Within DFT (PBEsol), Se5 Ta1 V1 [I4mm] (at 3 gigapascals) is found to have a volumetric change of -6.659 %.
Within DFT (PBEsol), rhombohedral KNbO3 [R3m] (at 2 GPa) is found to have a volumetric change of -1.389 %.
PdTe2 [P-3m1] (at 2 GPa) was studied in DFT (PBEsol), where its volumetric change equals -2.704 %.
Within DFT (PBEsol), beta-tin [I4₁/amd] (at 3 gigapascals) is found to have a volumetric change of -4.641 %.
rhombohedral Sb [R-3m] (at 2 GPa) was studied in DFT (PBEsol), where its volumetric change equals -4.072 %.